Calculated properties

We ran r2SCAN+SOC on tetragonal LiHg2AlS4 [I-4, No. 82] and found that its valence-band spin-splitting energy is 0.00 meV, its linear-in-k valence-band spin-splitting parameter is 0.09 eV Å and its magnitude of the conduction-band spin splitting is 0.00 meV.
We ran r2SCAN+SOC on triclinic C12H8FN3 [P-1, No. 2] and found that its valence-band spin-splitting energy is 0.00 meV, its linear-in-k valence-band spin-splitting parameter is 0.00 eV Å, its magnitude of the conduction-band spin splitting is 0.00 meV and its conduction-band spin-splitting constant α is 0.00 eV Å.
We ran r2SCAN+SOC on orthorhombic Sn2OBrF [Cmme, No. 67] and found that its valence-band spin-splitting energy is 0.00 meV, its linear-in-k valence-band spin-splitting parameter is 0.00 eV Å, its magnitude of the conduction-band spin splitting is 0.00 meV and its conduction-band spin-splitting constant α is 0.00 eV Å.
We ran r2SCAN+SOC on C19H12INO [P21] and found that its valence-band spin-splitting energy is 17 meV, its linear-in-k valence-band spin-splitting parameter is 0.09 eV Å and its magnitude of the conduction-band spin splitting is 1 meV.
We ran r2SCAN+SOC on hexagonal PbS [P63mc, No. 186] and found that its valence-band spin-splitting energy is 130 meV, its magnitude of the conduction-band spin splitting is 8 meV and its conduction-band spin-splitting constant α is 0.36 eV Å.
We ran r2SCAN+SOC on monoclinic C4H4ILiO5 [P21/c, No. 14] and found that its valence-band spin-splitting energy is 0.00 meV, its linear-in-k valence-band spin-splitting parameter is 0.00 eV Å, its magnitude of the conduction-band spin splitting is 0.00 meV and its conduction-band spin-splitting constant α is 0.00 eV Å.
We ran r2SCAN+SOC on monoclinic Cs5AgF6 [C2/m, No. 12] and found that its valence-band spin-splitting energy is 0.00 meV, its linear-in-k valence-band spin-splitting parameter is 0.00 eV Å, its magnitude of the conduction-band spin splitting is 0.00 meV and its conduction-band spin-splitting constant α is 0.00 eV Å.
We ran r2SCAN+SOC on Cs3AcAs2O6 [P-3m1] and found that its valence-band spin-splitting energy is 0.00 meV, its linear-in-k valence-band spin-splitting parameter is 0.00 eV Å, its magnitude of the conduction-band spin splitting is 0.00 meV and its conduction-band spin-splitting constant α is 0.00 eV Å.
We ran r2SCAN+SOC on CsI2 [I4/mmm] and found that its valence-band spin-splitting energy is 0.00 meV, its linear-in-k valence-band spin-splitting parameter is 0.00 eV Å, its magnitude of the conduction-band spin splitting is 0.00 meV and its conduction-band spin-splitting constant α is 0.00 eV Å.
We ran r2SCAN+SOC on Zn2O(SO4) [C2/m] and found that its valence-band spin-splitting energy is 0.00 meV, its linear-in-k valence-band spin-splitting parameter is 0.00 eV Å, its magnitude of the conduction-band spin splitting is 0.00 meV and its conduction-band spin-splitting constant α is 0.00 eV Å.
We ran r2SCAN+SOC on rhombohedral K3B6O10Br [R3m, No. 160] and found that its valence-band spin-splitting energy is 20 meV, its linear-in-k valence-band spin-splitting parameter is 0.12 eV Å and its magnitude of the conduction-band spin splitting is 0.00 meV.
When monoclinic PdF2 [P21/c, No. 14] is calculated with r2SCAN+SOC, the valence-band spin-splitting energy is 0.00 meV, the linear-in-k valence-band spin-splitting parameter is 0.00 eV Å, the magnitude of the conduction-band spin splitting is 0.00 meV and the conduction-band spin-splitting constant α is 0.00 eV Å.